Computed values

Q: What does DFT-r2SCAN give for IrInO4 [P2/c, #13]?
A: The unit cell volume (Z = 2) is 141.2 Å³.

Q: What does PET-MAD-S 1.6 (machine-learned potential) give for strontium thioaluminate [I422, #97]?
A: The unit cell volume is 330.5 Å³ and the number of atoms in the cell is 14.

Task: estimate the MACE-MPA-0 (machine-learned potential) result for Fe3NdB4 [Pm, #6].
Answer: unit cell volume 85.67 Å³ and number of formula units Z 1

Q: What does PET-OMAD-S (machine-learned potential) give for IrPd2Ti [Fm-3m, #225]?
A: The unit cell volume (16 atoms) is 235.5 Å³ and the volume per atom is 14.72 Å³.